ScCr₂Ga₄ (I4/mmm, tetragonal)
functional: DFT (r2SCAN)
EFG V_zz (Sc): 3.11 ×10²¹ V/m²
quadrupole asymmetry parameter for scandium: 0.00
unsigned quadrupole coupling constant (QCC) of Sc: 16.5 MHz
Sc NQR frequency ν_NQR (highest line): 3.55 MHz
EFG V_zz (Cr): -1.80 ×10²¹ V/m²
quadrupole asymmetry parameter for chromium: 0.00

Rb₂GeCl₂F₄ (C2/m, monoclinic)
functional: DFT (r2SCAN)
EFG V_zz (Rb): -3.71 ×10²¹ V/m²
quadrupole asymmetry parameter for rubidium: 0.43
unsigned quadrupole coupling constant (QCC) of Rb: 12.0 MHz
Rb NQR frequency ν_NQR (highest line): 6.17 MHz
EFG V_zz (Ge): 6.97 ×10²¹ V/m²
quadrupole asymmetry parameter for germanium: 0.17

Sr2AuZn (Amm2)
functional: DFT (r2SCAN)
EFG V_zz (Zn): 3.93 ×10²¹ V/m²
quadrupole asymmetry parameter for zinc: 0.61
unsigned quadrupole coupling constant (QCC) of Zn: 11.6 MHz
Zn NQR frequency ν_NQR (highest line): 3.28 MHz

K3Ce3TiSe8 (R-3m)
functional: r2SCAN+rVV10
EFG V_zz (K): -1.54 ×10²¹ V/m²
quadrupole asymmetry parameter for potassium: 0.26
unsigned quadrupole coupling constant (QCC) of K: 2.24 MHz
K NQR frequency ν_NQR (highest line): 1.13 MHz
EFG V_zz (Ti): -0.36 ×10²¹ V/m²
quadrupole asymmetry parameter for titanium: 0.00

Ba₂GeP₂ (P2₁/c, monoclinic)
functional: r2SCAN+rVV10
EFG V_zz (Ge): 10.2 ×10²¹ V/m²
quadrupole asymmetry parameter for germanium: 0.36
unsigned quadrupole coupling constant (QCC) of Ge: 48.5 MHz
Ge NQR frequency ν_NQR (highest line): 7.99 MHz

SrPb₂As₂ (R-3m, rhombohedral)
functional: r2SCAN+rVV10
EFG V_zz (Sr): 0.18 ×10²¹ V/m²
quadrupole asymmetry parameter for strontium: 0.00
unsigned quadrupole coupling constant (QCC) of Sr: 1.31 MHz
Sr NQR frequency ν_NQR (highest line): 0.218 MHz
EFG V_zz (Pb): -10.8 ×10²¹ V/m²
quadrupole asymmetry parameter for lead: 0.00

MgTi2O4 (I41/a)
functional: r2SCAN+U
EFG V_zz (Mg): 0.25 ×10²¹ V/m²
quadrupole asymmetry parameter for magnesium: 0.11
unsigned quadrupole coupling constant (QCC) of Mg: 1.19 MHz
Mg NQR frequency ν_NQR (highest line): 0.357 MHz
EFG V_zz (Ti): 3.79 ×10²¹ V/m²
quadrupole asymmetry parameter for titanium: 0.08

Sr₂Au₃Sn (Imm2, orthorhombic)
functional: DFT (r2SCAN)
EFG V_zz (Sn): 5.84 ×10²¹ V/m²
quadrupole asymmetry parameter for tin: 0.02